DFT results

With PBE+D4, we obtain for Bi2Sb2Se3Te3 (R3m) a unit-cell volume (hexagonal axes) of 903.6 Å³ and a number of formula units Z of 3.
With PBEsol, we obtain for OSc4Se3 (Cmmm) a unit-cell volume (16 atoms) of 279.8 Å³.
Calculations on BaO8P2Zn2 (P2_1/c) with r2SCAN yield a unit-cell volume of 767.5 Å³ and a number of formula units Z of 4.
With HSE06, we obtain for Ge2O6Ti (P4_2/mnm) a unit-cell volume of 173.3 Å³ and a number of atoms in the cell of 18.
With HSE06, we obtain for HfInIrRh (I-4m2) a unit-cell volume of 133.5 Å³ and a number of formula units Z of 2.
With r2SCAN+rVV10, we obtain for BaGeRu2Sc4 (Cmcm) a unit-cell volume (32 atoms) of 707.5 Å³ and a volume per atom of 22.11 Å³.
Calculations on ordered InSe0.5S0.5 (R-3m) with r2SCAN yield a unit-cell volume (hexagonal axes, 12 atoms) of 284.9 Å³ and a volume per atom of 23.74 Å³.
With MACE-MPA-0 (machine-learned potential), we obtain for LaSi2NbO8 (I-4m2) a unit-cell volume of 294.0 Å³ and a number of formula units Z of 2.
With MACE-MPA-0 (machine-learned potential), we obtain for Al3CoSn2Y3 (P-62m) a unit-cell volume of 193.5 Å³ and a number of atoms in the cell of 9.
Calculations on AgKSe (P4/nmm) with HSE06 yield a unit-cell volume of 158.8 Å³ and a number of formula units Z of 2.
With r2SCAN+rVV10, we obtain for Mo3NbS8 (Imm2) a unit-cell volume (Z = 2) of 441.4 Å³.
Calculations on YP (F-43m) with r2SCAN+rVV10 yield a unit-cell volume of 246.7 Å³ and a number of atoms in the cell of 8.